Formula	Space group	Theory	Conventional cell volume [Å³]	Number of atoms in the cell
BaCuVTe3	Cmcm	r2SCAN+rVV10	660.2	24